First-principles data

rev-vdW-DF2 run on CsTa₃Te₃ (space group No. 176) finished: cell volume (Z = 2) = 425.9 Å³, volume per atom = 30.42 Å³
r²SCAN run on SrCaAu₂Ge₂ (space group No. 187) finished: unit cell volume = 135.3 Å³, number of formula units Z = 1, volume per atom = 22.55 Å³
PET-OMAD-S+D3(BJ) (machine-learned potential) run on BeZn₄S₅ (space group No. 119) finished: unit cell volume = 352.8 Å³, number of formula units Z = 2
SG4 run on NbNi₂ (space group No. 69) finished: unit-cell volume = 153.8 Å³, number of atoms in the cell = 12
r²SCAN run on MgRuGa₅ (space group No. 123) finished: unit cell volume (7 atoms) = 117.9 Å³
PBEsol run on Pt₄Zn₃Ga (space group No. 69) finished: unit cell volume = 450.9 Å³, number of formula units Z = 4
r²SCAN run on MgZnSe2 (space group P3m1) finished: unit-cell volume = 98.06 Å³, number of formula units Z = 1, volume per atom = 24.52 Å³
r²SCAN run on PbGe₂O₆ (space group No. 18) finished: cell volume (18 atoms) = 191.5 Å³
PBE run on Co₂ZrTiO₆ (space group No. 146) finished: volume of the conventional unit cell (hexagonal axes) = 331.4 Å³, number of atoms in the cell = 30
r²SCAN run on TaNi₆As (space group No. 123) finished: volume of the conventional unit cell (Z = 1) = 93.30 Å³
PBEsol run on YScTl2S4 (space group P2/m) finished: cell volume = 189.3 Å³, number of atoms in the cell = 8, volume per atom = 23.66 Å³
r²SCAN+SOC run on Sr₂Pd₃ZnGe₄ (space group No. 115) finished: unit cell volume = 198.4 Å³, number of atoms in the cell = 10
PW91 run on Sr2TiMoS6 (space group I4/m) finished: cell volume (20 atoms) = 429.0 Å³, volume per atom = 21.45 Å³
SevenNet-l3i5 (machine-learned potential) run on Ag₈Ga (space group No. 139) finished: unit cell volume = 321.7 Å³, number of formula units Z = 2
PBEsol+D3(BJ) run on CaCd3 (space group Pm-3m) finished: unit cell volume (4 atoms) = 88.28 Å³
r²SCAN run on Ti3Re2OsSi3 (space group Amm2) finished: cell volume V (18 atoms) = 255.2 Å³